| formula | space group | case | functional | remark | electron effective mass [m_e] |
|---|---|---|---|---|---|
| Al2F9In3 | R-3c | - | r2SCAN meta-GGA | - | 0.89 |
| Br2Cl4CsRb | R-3m | 2/2 superlattice | DFT (PBEsol) | - | 0.93 |
| BaLa2F8 | C2/m | - | r2SCAN meta-GGA | - | 16.00 |
| C3H10Cl5Hg2N | P-1 | - | r²SCAN+rVV10 | - | 0.90 |
| GeRuTe | P21/c | - | r2SCAN meta-GGA | - | 0.80 |
| MnScAlS4 | Imma | - | r2SCAN meta-GGA | - | 0.55 |
| Tl3Y2USe6 | C2/m | - | r²SCAN+rVV10 | - | 0.96 |
| As4BeCdGe2 | I-4 | - | r2SCAN meta-GGA | - | 0.21 |
| InKS2 | I-4m2 | - | LMBJ | - | 0.38 |
| magnesium hexafluorogermanate | R-3 | - | r2SCAN meta-GGA | - | 0.66 |
| KLaPaS4 | Imma | - | r²SCAN+rVV10 | - | 1.70 |
| I2O2Sr2Zn | C2/m | - | r²SCAN-L | - | 0.37 |
| Cs2O6PtTe | P-3m1 | - | revTPSS | - | 4.46 |
| CuNa5O2Te | P4/mmm | - | HSE06 hybrid DFT | - | 0.53 |
| CaO4Re | Pbcn | - | r2SCAN meta-GGA | - | 2.90 |
| Cd2N3Ta | C2/m | uniaxial strain ∥ [100]: +2.4% | DFT (PBEsol) | doubtful | 0.28 |
| Tl2TeO2F4 | I4/m | - | mBJ | - | 1.45 |
| RbSn3As3 | Pnma | - | r²SCAN+rVV10 | - | 0.31 |
| I6MgSn2 | C2/m | - | r²SCAN+rVV10 | - | 0.44 |
| Cs2AgBiBr6 | Fm-3m | - | r²SCAN+rVV10 | - | 0.30 |
| CsNaO6V2 | C2/c | - | r2SCAN meta-GGA | - | 4.20 |
| C6H5I2N | P212121 | under biaxial strain of +2% in the (010) plane | r²SCAN+D3(BJ)-ATM | - | 1.75 |
| As5B6Sb | Cm | fixed B6P5Sb cell | DFT (PBEsol) | doubtful | 0.29 |
| ordered Rb0.25K0.75O2 | I4/mmm | - | r2SCAN meta-GGA | - | 6.20 |
| Ba2IrO4Rb | I4/mmm | - | r2SCAN meta-GGA | - | 6.10 |
| C5FeO5 | C2/c | under biaxial strain of +2% in the (001) plane | DFT-LDA | - | 5.05 |
| calcium pyroniobate | C2/m | - | HLE16 | doubtful | 2.71 |
| BiCsKLaS4 | P2/m | - | r²SCAN+D3(BJ) | doubtful | 0.47 |
| C28H30O2S2 | P-1 | at 4 GPa | rVV10 | doubtful: the cell isn't fully relaxed | 1.07 |
| Mg3Se2Te2Zn | C2 | - | r2SCAN meta-GGA | - | 0.19 |
| Cr2GeO6Zn | R3 | - | r²SCAN+U | - | 2.00 |
| GaVO4 | I41/a | - | r²SCAN+D3(BJ) | doubtful: it relaxed to a cell whose proportions differ from the given one's by over 8% | 2.01 |